{"compound": "monoclinic O3 Sr1 Ti1", "space_group": "#11", "method": "r2SCAN", "large-polaron binding energy for holes [meV]": 313, "electron polaron binding energy (Fröhlich model) [meV]": 435}
{"compound": "monoclinic Al2 Ca1 O4", "space_group": "#11", "method": "r2SCAN", "large-polaron binding energy for holes [meV]": 323, "electron polaron binding energy (Fröhlich model) [meV]": 310}